Computed values

Ca2Ir4Ge3Sb (P-4m2) | r2SCAN meta-GGA | abs. cross section per particle volume (small sphere in water, 400–700 nm) 21 μm²/μm³ | abs. cross section per particle volume (small sphere in water, 700–1350 nm) 5.5 μm²/μm³
trigonal LaRhTe (No. 156) | r2SCAN meta-GGA | abs. cross section per particle volume (small sphere in water, 400–700 nm) 15 μm²/μm³ | abs. cross section per particle volume (small sphere in water, 700–1350 nm) 2.9 μm²/μm³
tetragonal LaZrIn2 (No. 123) | r2SCAN meta-GGA | abs. cross section per particle volume (small sphere in water, 400–700 nm) 15 μm²/μm³ | abs. cross section per particle volume (small sphere in water, 700–1350 nm) 5.2 μm²/μm³
monoclinic La5Cu2Zn5 (No. 12) | r2SCAN meta-GGA | abs. cross section per particle volume (small sphere in water, 400–700 nm) 26 μm²/μm³ | abs. cross section per particle volume (small sphere in water, 700–1350 nm) 4.6 μm²/μm³
hexagonal Li3La3InSi2 (No. 189) | r2SCAN meta-GGA | abs. cross section per particle volume (small sphere in water, 400–700 nm) 16 μm²/μm³ | abs. cross section per particle volume (small sphere in water, 700–1350 nm) 4.6 μm²/μm³
rhombohedral LaNi3Al9 (No. 155) | r2SCAN meta-GGA | abs. cross section per particle volume (small sphere in water, 400–700 nm) 9.4 μm²/μm³ | abs. cross section per particle volume (small sphere in water, 700–1350 nm) 3.8 μm²/μm³
tetragonal SmScSi (No. 139) | r2SCAN meta-GGA | abs. cross section per particle volume (small sphere in water, 400–700 nm) 17 μm²/μm³ | abs. cross section per particle volume (small sphere in water, 700–1350 nm) 4.6 μm²/μm³
tetragonal Au4GaSnSb2 (No. 139) | r2SCAN meta-GGA | abs. cross section per particle volume (small sphere in water, 400–700 nm) 7.1 μm²/μm³ | abs. cross section per particle volume (small sphere in water, 700–1350 nm) 2.0 μm²/μm³